Simulation summary

Compound & Space group & Theory & Result \\
\hline
Al$_5$Re & Amm2 & HSE06 & unit cell volume (Z = 2) 177.4 Å³ \\
W$_7$Ti & P4/mmm & r2SCAN & unit cell volume (Z = 1) 126.6 Å³ \\
MgAl2SiN4 & Pc & r2SCAN & unit-cell volume (16 atoms) 167.8 Å³ \\
SnLa$_2$SrO$_6$ & R3 & r2SCAN & unit cell volume (hexagonal axes, Z = 3) 471.9 Å³ \\
PtIn2 & Fm-3m & HSE03+SOC & cell volume 262.7 Å³; number of formula units Z 4 \\
niobium monophosphide (NbP) & I4$_1$md & r2SCAN & cell volume V (8 atoms) 127.8 Å³ \\
ErNa$_3$Br$_6$ & C2 & r2SCAN+rVV10 & unit cell volume (Z = 2) 594.2 Å³ \\
BiSnIn$_2$Au & P3m1 & PBEsol & unit cell volume (Z = 1) 133.4 Å³ \\
InZn$_2$Ag$_3$ & P$\bar{3}$m1 & r2SCAN & volume of the unit cell 101.8 Å³; number of formula units Z 1; volume per atom 16.97 Å³ \\
LiSbSe$_2$ & I4$_1$/amd & r2SCAN & cell volume V 366.9 Å³; number of formula units Z 4 \\
CuAu$_2$As & P4/mmm & PET-MAD-S 1.6 (machine-learned potential) & unit cell volume 66.83 Å³; number of atoms in the cell 4 \\
Pd$_2$GeSi & Pmc2$_1$ & PBE & unit cell volume 126.6 Å³; number of atoms in the cell 8; volume per atom 15.83 Å³ \\
PbTaSe$_2$ & P$\bar{6}$m2 & PBE & conventional cell volume 99.59 Å³; number of formula units Z 1 \\
Li4TiS4 & I-4 & r2SCAN & volume of the unit cell (Z = 2) 376.9 Å³ \\
Ba2ZrTiO6 & Fm-3m & MACE-MPA-0 (machine-learned potential) & unit-cell volume (40 atoms) 568.7 Å³; volume per atom 14.22 Å³ \\
Te8S & C2 & r2SCAN & volume of the conventional unit cell 632.7 Å³; number of atoms in the cell 18; volume per atom 35.15 Å³ \\